Simulation summary

DFT (PBEsol) run on CoTiSi [P-62m, no. 189] finished: cell volume (Z = 3) = 113.1 Å³, volume per atom = 12.56 Å³
DFT (PBEsol) run on Mg2SnO4 [Cmc21] finished: unit-cell volume (Z = 4) = 298.9 Å³
r2SCAN meta-GGA run on Ir4Co3Fe [I4/mmm, no. 139] finished: conventional cell volume = 204.8 Å³, number of atoms in the cell = 16
r²SCAN+D3(BJ) run on Cl [C2/m, no. 12] finished: volume of the unit cell (8 atoms) = 214.9 Å³
HSE06 hybrid DFT run on Tl2NaInF6 [I4/m] finished: unit cell volume (Z = 2) = 337.4 Å³
r²SCAN+rVV10 run on Pb(IO3)2 [Pbcn] finished: unit cell volume (Z = 4) = 554.0 Å³
r²SCAN+rVV10 run on K2InSb2 [C2/m] finished: cell volume V (20 atoms) = 792.0 Å³, volume per atom = 39.60 Å³
DFT (PBE) run on Bi2GeO4F2 [I4/mmm] finished: volume of the conventional unit cell = 245.5 Å³, number of atoms in the cell = 18
r2SCAN meta-GGA run on GeZrN2 [P-6m2, no. 187] finished: volume of the unit cell (4 atoms) = 51.13 Å³
PBE+D3(BJ) run on BiSbS3 [R3m, no. 160] finished: cell volume (hexagonal axes, Z = 3) = 367.8 Å³
r²SCAN+rVV10 run on Sr2Ni [C2/m] finished: conventional cell volume (12 atoms) = 421.2 Å³
HSE06 hybrid DFT run on tetragonal BaO2 [I4/mmm, no. 139] (remark: doubtful: two programs disagree under PBEsol) finished: volume of the conventional unit cell (Z = 2) = 99.23 Å³